DFT results

anatase-type SnO2 (I4_1/amd) / CHGNet 0.3.0+D3(BJ) (machine-learned potential) / unit cell volume (12 atoms) 167.7 Å³ / volume per atom 13.98 Å³
BAlAsSb (R3m) / MACE-MPA-0 (machine-learned potential) / unit cell volume (hexagonal axes) 252.0 Å³ / number of formula units Z 3
FeCr2SnO6 (R3) / MACE-MPA-0 (machine-learned potential) / unit cell volume (hexagonal axes, 30 atoms) 335.1 Å³ / volume per atom 11.17 Å³
Ti5Si3N (P6_3/mcm) / DFT-r2SCAN / volume of the conventional unit cell 244.4 Å³ / number of atoms in the cell 18
ordered HgSe0.25Te0.75 (R3m) / PET-MAD-S 1.6+D3(BJ) (machine-learned potential) / cell volume V (hexagonal axes) 802.8 Å³ / number of atoms in the cell 24 / volume per atom 33.45 Å³
BaPt2As (I-42d) / LAK / cell volume V (Z = 4) 460.9 Å³
Sr3Fe4CrO12 (C2) / r2SCAN+U / unit cell volume 585.2 Å³ / number of formula units Z 2
YScS2 (R-3m) / DFT-PBEsol / conventional cell volume (hexagonal axes) 224.0 Å³ / number of formula units Z 3 / volume per atom 18.67 Å³
Mg3GaC (Pm-3m) / DFT-PBE / unit cell volume 87.49 Å³ / number of atoms in the cell 5
Nb4Ag3AuIn4 (Imm2) / DFT-PBEsol / unit cell volume 440.7 Å³ / number of formula units Z 2 / volume per atom 18.36 Å³
ordered Mg2Sn0.5Si0.5O4 (P3m1) / DFT-PBEsol / unit cell volume 158.6 Å³ / number of atoms in the cell 14
YSc2In3N6 (Cm) / PET-MAD-S 1.6 (machine-learned potential) / unit cell volume 300.0 Å³ / number of formula units Z 2